| Formula | Space group | Case | Functional | Sommerfeld parameter γ [mJ/(mol K²)] |
|---|---|---|---|---|
| In3LiRh2Y3 | P-62m | - | PBEsol+DMFT | 10.836 |
| Ge2MoSb2Zr | P4mm | - | PBEsol+DMFT | 5.934 |
| AlCoRu | Cmcm | (001) in-plane biaxial strain of +1.6% | PBEsol+DMFT | 51.48 |
| AlMn2Mo | - | (110)-cut slab, thickness ≈ 8 Å | PBEsol+DMFT | 48.36 |